## Cd6 Mg2 S3 Se4 Te1 [Cm]
PBEsol results
cell volume V (32 atoms): 859.3 Å³

## Mo3AsP2 [R32]
TM results
unit cell volume (hexagonal axes): 265.9 Å³
number of atoms in the cell: 18
volume per atom: 14.77 Å³